{"compound": "Pnnm FeAs2(010) on Pn-3m Cu2O(111)", "method": "r2SCAN+rVV10 with HSE06 band edges", "valence-band offset (FeAs₂ minus Cu₂O) [eV]": 0.196, "conduction-band offset (FeAs₂ minus Cu₂O) [eV]": -0.433}
{"compound": "Mo₂WPt₆Cu₃", "space_group": "No. 65", "system": "biaxially strained by -2% in the (001) plane", "method": "r2SCAN+SOC", "electronic DOS in a window of about ±0.4 eV centered on the Fermi energy [states/eV per atom]": 0.515}
{"compound": "Ni₂₀AlB₁₄(110) slab", "space_group": "No. 225", "system": "top layer a half-occupied layer of B, then 5 Ni", "method": "DFT (r2SCAN)", "workfunction [eV]": 4.8}
{"compound": "Ba3Al(BO3)3", "space_group": "R-3", "method": "DFT (r2SCAN)", "maximum phonon frequency [cm⁻¹]": 1341, "highest zone-center longitudinal optical phonon frequency [cm⁻¹]": 1325, "mean phonon frequency [cm⁻¹]": 479, "TD derived from the average phonon frequency [K]": 919, "widest phononic band gap [cm⁻¹]": 260, "zero-point energy (ZPE) [meV/atom]": 89.1}
{"compound": "TaVPd₆", "space_group": "No. 123", "method": "DFT (PBEsol)", "electronic DOS in a window of about ±0.4 eV centered on the Fermi energy [states/eV per atom]": 0.747, "maximum site-projected spin moment [μB]": 1.987}
{"compound": "TeBr₃", "space_group": "No. 8", "system": "at 2 GPa", "method": "DFT (LDA)", "calculated bandgap energy [eV]": 1.9}
{"compound": "Ra₂Rh₃O₈", "space_group": "No. 2", "method": "DFT (r2SCAN)", "valence-band separation Ev1 − Ev2 within the VBM spin channel [eV]": 0.00}
{"compound": "Ba₂Zn₃Al₄Ge", "space_group": "No. 115", "method": "DFT (r2SCAN)", "D(EF) [per eV per atom]": 0.32}
{"compound": "YMg₂Ag₄Zn", "space_group": "No. 166", "method": "DFT (r2SCAN)", "interband part of Im ε(ω) at a photon energy of 3 eV": 11, "interband part of Im ε(ω) at a photon energy of 5 eV": 5.2}
{"compound": "AgCu₂TeO₆", "space_group": "No. 15", "method": "r2SCAN+U", "magnetization M [Bohr magnetons per atom]": 0.0}
{"compound": "ZrFe₂Si₂", "space_group": "No. 139", "method": "DFT (r2SCAN)", "compression modulus [GPa]": 161}
{"compound": "Sc4C3", "space_group": "I-43d", "system": "at 300 K", "method": "DFT (r2SCAN)", "median vg (heat carriers) [km s⁻¹]": 3.7}